{"compound": "Rb4K5As3", "space_group": "C2/m", "method": "r2SCAN+rVV10", "energy above hull [meV/atom]": 98, "cohesive energy [eV/atom]": 1.78, "states at Fermi level [per eV per atom]": 0.02, "unenhanced Sommerfeld coefficient [mJ/(mol K²)]": 0.6, "density [g/cm³]": 2.55}
{"compound": "Sr2InSn4", "space_group": "P2_1/m", "method": "DFT (r2SCAN)", "energy above hull [meV/atom]": 83, "cohesive energy [eV/atom]": 3.17, "states at Fermi level [per eV per atom]": 0.39, "unenhanced Sommerfeld coefficient [mJ/(mol K²)]": 6.44, "density [g/cm³]": 5.87, "formation energy with spin-orbit coupling [eV/atom]": -0.448}
{"compound": "KBe2(BO3)F2", "space_group": "R-3c", "method": "DFT (r2SCAN)", "isochoric heat capacity (50 K) [J/(mol K)]": 28.8, "isochoric heat capacity (100 K) [J/(mol K)]": 61.2, "isochoric heat capacity (200 K) [J/(mol K)]": 106.2, "isochoric heat capacity (298 K) [J/(mol K)]": 138.6, "isochoric heat capacity (600 K) [J/(mol K)]": 189.9, "isochoric heat capacity (1000 K) [J/(mol K)]": 209.7}
{"compound": "Z-phase NbCrN", "system": "+1% axial strain along [110] at fixed cross-section", "method": "PBEsol+DMFT", "electronic heat capacity coefficient γ [mJ/(mol K²)]": 3.204}
{"compound": "ScCoGe", "system": "(10-10) film, about 11 Å thick (on the ordered crystal's own axes), with Y for the outermost Sc", "method": "PBEsol+DMFT", "electronic heat capacity coefficient γ [mJ/(mol K²)]": 7.920}
{"compound": "Ca6TiO8", "space_group": "Fm-3m", "method": "r2SCAN, harmonic", "ratio of the lowest phonon gap's upper edge to its lower (1 if there is no gap) by r2SCAN": 1, "zero-point energy by r2SCAN [meV per atom]": 59.7, "vibrational entropy at 298 K by r2SCAN [J/(mol K)]": 280}
{"compound": "SrPu3V4O16", "space_group": "P-4m2", "method": "r2SCAN+U", "energy above hull [meV/atom]": 0.0, "states at Fermi level [per eV per atom]": 0.47, "unenhanced Sommerfeld coefficient [mJ/(mol K²)]": 26.4, "density [g/cm³]": 6.17, "states at Fermi level with spin-orbit coupling [per eV per atom]": 0.50}
{"compound": "TiMn2Ga", "space_group": "Fm-3m", "system": "using the WMn2Ga cell parameters", "method": "PBEsol+DMFT", "electronic heat capacity coefficient γ [mJ/(mol K²)]": 62.88}
{"compound": "LuCoAl", "space_group": "Amm2", "method": "PBEsol+DMFT at 600 K with a fixed double counting", "magnetic ions' share of the states at the poorer edge of the gap by DMFT, taken as 0 if there is no gap or a wide band sets it [%]": 0.00, "electronic heat capacity coefficient by DMFT [mJ/(mol K²)]": 13.26}
{"compound": "MAX-phase Ti2GaN", "method": "r2SCAN, quasi-harmonic to first order, at constant pressure, with the electrons' part, if any", "heat capacity at constant pressure at 300 K by r2SCAN [J/(mol K)]": 83.2}
{"compound": "RhPd4Ni4", "space_group": "I4/mmm", "system": "(100) surface, 7.9 Å film", "method": "PBEsol+DMFT", "electronic heat capacity coefficient γ [mJ/(mol K²)]": 106.20}
{"compound": "CaAu5", "space_group": "F-43m", "method": "DFT (r2SCAN)", "vibrational entropy (50 K) [J/(mol K)]": 81.0, "vibrational entropy (100 K) [J/(mol K)]": 157.8, "vibrational entropy (200 K) [J/(mol K)]": 252.0, "vibrational entropy (298 K) [J/(mol K)]": 309.6, "vibrational entropy (600 K) [J/(mol K)]": 413.4, "vibrational entropy (1000 K) [J/(mol K)]": 489.6}
{"compound": "Ba2NiIrO6", "space_group": "Fm-3m", "method": "r2SCAN+U", "isochoric heat capacity (50 K) [J/(mol K)]": 40, "isochoric heat capacity (100 K) [J/(mol K)]": 100, "isochoric heat capacity (200 K) [J/(mol K)]": 171, "isochoric heat capacity (298 K) [J/(mol K)]": 204, "isochoric heat capacity (600 K) [J/(mol K)]": 236, "isochoric heat capacity (1000 K) [J/(mol K)]": 244}
{"compound": "Ni3Au4", "space_group": "I4/mmm", "system": "+2.4% axial strain along [100] at fixed cross-section", "method": "PBEsol+DMFT", "electronic heat capacity coefficient γ [mJ/(mol K²)]": 37.828}
{"compound": "Pd7In", "space_group": "I4/mmm", "method": "DFT (r2SCAN)", "energy above hull [meV/atom]": 9, "cohesive energy [eV/atom]": 4.14, "states at Fermi level [per eV per atom]": 1.21, "unenhanced Sommerfeld coefficient [mJ/(mol K²)]": 22.88, "density [g/cm³]": 11.57}
{"compound": "La3Sc2S7", "space_group": "C2/m", "method": "DFT (r2SCAN)", "energy above hull [meV/atom]": 39, "cohesive energy [eV/atom]": 5.75, "states at Fermi level [per eV per atom]": 0.14, "unenhanced Sommerfeld coefficient [mJ/(mol K²)]": 3.8, "density [g/cm³]": 4.31}
{"compound": "Ag2AlTe3", "space_group": "Cc", "method": "r2SCAN+rVV10", "vibrational entropy (50 K) [J/(mol K)]": 59.4, "vibrational entropy (100 K) [J/(mol K)]": 123.6, "vibrational entropy (200 K) [J/(mol K)]": 210.6, "vibrational entropy (298 K) [J/(mol K)]": 266.4, "vibrational entropy (600 K) [J/(mol K)]": 368.4, "vibrational entropy (1000 K) [J/(mol K)]": 444.6}
{"compound": "Bi8S3", "space_group": "R-3m", "method": "r2SCAN+rVV10", "energy above hull [meV/atom]": 37, "cohesive energy [eV/atom]": 2.86, "states at Fermi level [per eV per atom]": 0.06, "unenhanced Sommerfeld coefficient [mJ/(mol K²)]": 1.5, "density [g/cm³]": 8.67, "formation energy with spin-orbit coupling [eV/atom]": -0.132}
{"compound": "pyrochlore Y2Ge2O7", "space_group": "Fd-3m", "method": "DFT (r2SCAN)", "vibrational entropy (50 K) [J/(mol K)]": 8, "vibrational entropy (100 K) [J/(mol K)]": 36, "vibrational entropy (200 K) [J/(mol K)]": 112, "vibrational entropy (298 K) [J/(mol K)]": 184, "vibrational entropy (600 K) [J/(mol K)]": 345, "vibrational entropy (1000 K) [J/(mol K)]": 478}
{"compound": "Hf4VC5", "system": "(001)-oriented film, film thickness ~11 Å, {100}-oriented with respect to the parent cubic axes", "method": "PBEsol+DMFT", "electronic heat capacity coefficient γ [mJ/(mol K²)]": 6.74}
{"compound": "Cr2NiAg", "space_group": "P4/mmm", "system": "using the Cr2NiCu cell parameters", "method": "PBEsol+DMFT", "electronic heat capacity coefficient γ [mJ/(mol K²)]": 20.500}
{"compound": "ErPdPb", "space_group": "P-62m", "method": "DFT (r2SCAN)", "remark": "4f levels left out", "energy above hull [meV/atom]": 0.0, "states at Fermi level [per eV per atom]": 0.29, "unenhanced Sommerfeld coefficient [mJ/(mol K²)]": 2.04, "density [g/cm³]": 12.06, "formation energy with spin-orbit coupling [eV/atom]": -0.806}
{"compound": "Pt4Al3Sn5", "space_group": "P-43m", "method": "DFT (PBEsol)", "mean linear thermal expansion coefficient at 300 K [10⁻⁶/K]": 10.39, "mean Grüneisen parameter at 300 K": 1.912, "heat capacity at constant pressure at 300 K [J/(mol K)]": 292.7, "entropy at 298.15 K [J/(mol K)]": 442.4}
{"compound": "ZrPt2Ag", "space_group": "I4/mmm", "method": "DFT (r2SCAN)", "energy above hull [meV/atom]": 63, "cohesive energy [eV/atom]": 5.78, "states at Fermi level [per eV per atom]": 0.36, "unenhanced Sommerfeld coefficient [mJ/(mol K²)]": 3.36, "density [g/cm³]": 14.56, "formation energy with spin-orbit coupling [eV/atom]": -0.778}